triclinic Fe2HfSnO6 in P1, #1
functional: r2SCAN+U
elastic constant (C24): 11.7 GPa
elastic constant (C25): -3.5 GPa
elastic constant (C26): -3.2 GPa
elastic constant (C34): -4.5 GPa
elastic constant (C35): -0.3 GPa
elastic constant (C36): 0.0 GPa

wurtzite lanthanum nitride
functional: r2SCANh
calculated band gap: 2.13 eV

rhombohedral AgCoF3 in R-3c, #167
functional: r2SCAN+U
energy above hull: 0.0 meV/atom
density: 5.92 g/cm³

triclinic C11H14ClNO in P-1, #2
functional: r2SCAN+rVV10
electrons per atom (filled shells, N 2p): 3.8
band centre from the valence band top (filled shells, N 2p): -4.86 eV
electrons per atom (filled shells, Cl 3p): 5.1
band centre from the valence band top (filled shells, Cl 3p): -2.95 eV